DFT results

With HSE, we obtain for P on C's site next to Si on C's site in C (Fd-3m) a magnetic moment (q = +1) of 0 Bohr magnetons and a magnetic moment (q = -1) of 0 Bohr magnetons.

With HSE, we obtain for the C_O–N_O complex in m-HfO₂ (remark: the host may rearrange around C_O–N_O(+5); a level of C_O–N_O may be missing) a magnetic moment (q = +5) of 0 Bohr magnetons.

With HSE, we obtain for the C_Si–Ga_Si complex in Si a magnetic moment (q = -1) of 0 Bohr magnetons.

Calculations on the La_Zr–Sr_Zr complex in baddeleyite (ZrO₂) with HSE (remark: the host may rearrange around La_Zr–Sr_Zr(-1)) yield a magnetic moment (q = -1) of 0 Bohr magnetons.

With HSE, we obtain for the V_N–Hᵢ complex in β-Si₃N₄ (remark: the host may rearrange around v_N–H_i(0)) a magnetic moment (q = 0) of 0 Bohr magnetons.

Calculations on B vacancy in h-BN (P63/mmc) with HSE (remark: v_B can rearrange into a lower defect) yield a magnetic moment (q = 0) of 1 Bohr magnetons, a magnetic moment (q = -1) of 2 Bohr magnetons and a magnetic moment (q = -2) of 1 Bohr magnetons.

With HSE, we obtain for the Si_Al–V_Al complex in α-Al₂O₃ (R-3c, No. 167) (remark: Si_Al–v_Al(-4) may not be converged; Si_Al–v_Al can rearrange into a lower defect) a magnetic moment (q = -4) of 0 Bohr magnetons.

Calculations on the Sn_Ga–Hᵢ complex in GaAs with HSE yield a magnetic moment (q = +2) of 0 Bohr magnetons and a magnetic moment (q = 0) of 0 Bohr magnetons.

With HSE, we obtain for Hf on Ge's site next to a vacancy of Ge in alpha-quartz GeO2 (P3121) (remark: the host may rearrange around Hf_Ge–v_Ge(+1); another spin is within 0.1 eV) a magnetic moment (q = +1) of 3 Bohr magnetons.

With HSE, we obtain for the Ag_Cd–As_Te complex in CdTe (remark: the host may rearrange around Ag_Cd–As_Te(0)) a magnetic moment (q = 0) of 0 Bohr magnetons.

Calculations on the In_Ge–V_Ge complex in Ge with HSE (remark: another spin is within 0.1 eV) yield a magnetic moment (q = -1) of 0 Bohr magnetons.